monoclinic Ag2TiCrS4 in P2/m, No. 10 by r²SCAN (remark: doubtful) => mean distance between the silver site and the 6 closest atoms 3.109 Å